tetragonal calcium hafnium oxide (CaHfO₃) [P4mm, #99]
functional: r2SCAN meta-GGA
remark: has imaginary modes
most imaginary phonon frequency: -169 1/cm
ω_max: 869 1/cm
highest LO phonon frequency at Γ: 778 1/cm

monoclinic Rb₂Na₂GeS₄ [C2/c, #15]
functional: r2SCAN+rVV10 shifted to the HSE06 gap
principal refractive index at 589 nm (axis inclined 8° to c): 1.97
RI at 589 nm (along b): 1.98
refractive index at 589 nm nearly parallel to a*: 1.99

monoclinic intermetallic Y₃RuBi [P2₁/m, #11]
functional: r2SCAN+rVV10
Bi 6p electron count per atom (filled states): 3.9
centroid of the occupied Bi 6p PDOS (EF = 0): -2.76 eV

triclinic FeV₃Sb₂(PO₄)₆ [P1, #1]
functional: r2SCAN+U
ΔEf: -2.31 eV/atom

trigonal Ti₂SnSSe₅ [P3m1, #156]
functional: TASK
calculated electronic band gap: 0.27 eV

tetragonal strontium iron ruthenium arsenide (SrFeRuAs₂) [I4̄m2, #119]
functional: r2SCAN meta-GGA
MFA critical temperature Tc: 1170 K
θCW: -851 K
magnon bandwidth: 274 meV
highest magnon speed: 99 km/s

Mg2Au3Ga2 [C2/m]
functional: r2SCAN meta-GGA
ΔEf: -0.36 eV/atom

AlN [F-43m], holes
functional: r2SCAN + spin-orbit coupling
S (600 K, doping 1e+18 cm⁻³): 818 μV K⁻¹
S (600 K, doping 1e+19 cm⁻³): 620 μV K⁻¹
S (600 K, doping 1e+20 cm⁻³): 422 μV K⁻¹
S (600 K, doping 1e+21 cm⁻³): 228 μV K⁻¹

CuAuBi3 [P21/m]
functional: HSE06 hybrid DFT
volume: 25.6 Å³/atom

Al₂O₃–HfO₂–MgO glass (37 mol% Al₂O₃, 43.8 mol% HfO₂, 19.2 mol% MgO)
functional: r2SCAN meta-GGA
remark: a learned potential made the glass
ε(0): 12.387

rhombohedral lutetium zinc gallium oxide (LuZn₃GaO₆) [R3m, #160]
functional: HSE06 hybrid DFT
calculated electronic band gap: 3.27 eV

monoclinic C₇H₇NO₂S [P2₁/c, #14]
functional: r2SCAN + spin-orbit coupling
r2SCAN Eg w/ SOC: 2.15 eV

hexagonal La₃CuSiS₇ [P6₃, #173], p-type conduction
functional: r2SCAN + spin-orbit coupling
S (300 K, doping 1e+18 cm⁻³): 649 μV K⁻¹
S (300 K, doping 1e+19 cm⁻³): 451 μV K⁻¹
S (300 K, doping 1e+20 cm⁻³): 259 μV K⁻¹
S (300 K, doping 1e+21 cm⁻³): 88 μV K⁻¹

rhombohedral intermetallic W₆Mo [R3̄m, #166]
functional: r2SCAN+D4, with independent particles
optical constant k of the film at 365 nm: 2.98
optical constant n of the film at a wavelength of 365 nm: 3.40

CsIn4I5 [I4/m]
functional: DFT (PBEsol)
remark: without LO-TO splitting
highest-frequency Γ mode without LO–TO splitting: 116 1/cm

delta-Pd₂Al₃ [P3̄m1, #164], strained +1.12% in shear between [0001] and [112̄0]
functional: r2SCAN meta-GGA
average nearest-neighbor distance ⟨dNN⟩: 2.529 Å
d_min(Pd–first shell): 2.521 Å
maximum distance from Pd to its first-shell neighbors: 2.931 Å

Ba2GaSnAs [P21/m]
functional: r2SCAN + spin-orbit coupling
remark: The undoped crystal's own electrons and holes change the coefficient by 10 μV/K or more up to 10¹⁹ per cm³ at 300 K, up to 10²⁰ at 600 K and up to 10²⁰ at 900 K, and the second set's often at heavier doping and lower temperature too. Those values hang on the gap, and on giving electrons and holes the same relaxation time. r2SCAN usually makes a gap too narrow. HSE06 gives these bands a gap of 0.22 eV
thermopower S (undoped, T = 300 K): 25 μV K⁻¹
thermopower S (undoped, T = 600 K): 27 μV K⁻¹
thermopower S (undoped, T = 900 K): 17 μV K⁻¹

monoclinic sodium scandium gallium chloride (NaScGa₂Cl₆) [P2₁/c, #14]
functional: r2SCAN+rVV10
Sc 3d electron count per atom (filled states): 1.5
Ga 4s electron count per atom (filled states): 1.9
centroid of the occupied Ga 4s PDOS (E_VBM = 0): -2.40 eV
Ga 4p electron count per atom (filled states): 0.8
Cl 3p electron count per atom (filled states): 5.5
centroid of the occupied Cl 3p PDOS (E_VBM = 0): -2.51 eV

hexagonal titanium indium carbide (Ti₂InC) [P6₃/mmc, #194]
functional: r2SCAN+DMFT at 600 K with a fixed double counting
magnetic-ion PDOS normalized to the total DOS at the poorer DMFT gap edge (0 when the gap is absent or determined by a wide band): 0.00 %

orthorhombic lithium neptunium bromide (LiNpBr₄) [Imma, #74]
functional: r2SCAN+rVV10
Np-site μ_spin magnitude (incl. SOC): 3.61 μ_B

orthorhombic Cr₂SnTeO₈ [Cmmm, #65], (010) face, terminated by 2 O over Cr₂SnTeO₄, from the bulk band edges
functional: r2SCAN+U
surface ionisation energy: 6.99 eV

SiO₂–Al₂O₃–B₂O₃ glass (75.8 mol% SiO₂, 15.5 mol% Al₂O₃, 8.7 mol% B₂O₃)
functional: r2SCAN+rVV10
remark: a learned potential made the glass
mass density ρm: 2.263 g/cm3
E-modulus: 70.917 GPa
average cation coordination number: 3.907
mean bond length: 1.631 Å
formation energy per atom (E_form): -2.932 eV/atom

trigonal SrCoO₆Br [P312, #149], under uniaxial strain of -1% in the [0001] direction
functional: r2SCAN meta-GGA
εs: 10.0

Ca5P8 [C2/m], C on P's site, site 4i at 0.45 0 0.34, in the growth that favours it most
functional: r2SCAN with HSE06 band edges
remark: further charges may be stable
formation energy for EF in the middle of the band gap: 2.83 eV

amorphous Ta79Si12La9 oxide
functional: r2SCAN+rVV10
remark: a learned potential made the glass
electronic dielectric constant: 3.95
static permittivity εs: 17.5

tetragonal intermetallic Zn₄Cu₃ [I4/mmm, #139]
functional: MS-PBEl
calculated electronic band gap: 0.00 eV

tetragonal beryllium tin antimonide (BeSnSb₂) [I4̄2d, #122], electron carriers
functional: r2SCAN + spin-orbit coupling
remark: The undoped crystal's own electrons and holes change the coefficient by 10 μV/K or more up to 10¹⁹ per cm³ at 300 K, up to 10¹⁹ at 600 K and up to 10²⁰ at 900 K, and the second set's often at heavier doping and lower temperature too. Those values, of which some even have their sign reversed, hang on the gap, and on giving electrons and holes the same relaxation time. r2SCAN usually makes a gap too narrow. HSE06 gives these bands a gap of 0.37 eV
S (900 K, doping 1e+18 cm⁻³): 3 μV K⁻¹
S (900 K, doping 1e+19 cm⁻³): -33 μV K⁻¹
S (900 K, doping 1e+20 cm⁻³): -163 μV K⁻¹
S (900 K, doping 1e+21 cm⁻³): -97 μV K⁻¹

tetragonal BeCu₂GeS₄ [I4̄, #82]
functional: DFT-LDA
calculated electronic band gap: 0.96 eV

rhombohedral C₈H₂Mn₂O₆ [R3̄, #148]
functional: r2SCAN+rVV10
convex hull distance ΔE_hull: 270 meV per atom
E_coh per atom: 5.79 eV/atom
mass per unit volume: 1.09 g/cm3

rhombohedral yttrium molybdenum oxide (Y₆MoO₁₂) [R3̄, #148], Mn incorporated on the Mo sublattice (Mn(Mo))
functional: r2SCAN with HSE06 band edges
number of unpaired spins in charge state +1: 2
number of unpaired spins in charge state -2: 3

rhombohedral strontium calcium telluride (SrCaTe₂) [R3̄m, #166], at 300 kelvin
functional: r2SCAN+rVV10
50% quantile of the κL-weighted phonon frequency distribution: 56 1/cm
90% quantile of the κL-weighted phonon frequency distribution: 94 1/cm

Ba6PdPt2 [P-31m]
functional: r2SCAN+rVV10
unscreened plasma frequency: 2.43 eV
RMS Fermi velocity: 4.64 ×10⁵ m/s
ρ0 × λ: 40.1 ×10⁻¹⁶ Ω m²
minimum plasma frequency: 2.25 eV
plasma frequency along the direction where it is highest: 2.51 eV
electrical resistivity times electron mean free path (ρ·λ) for transport along the best axis: 39.2 ×10⁻¹⁶ Ω m²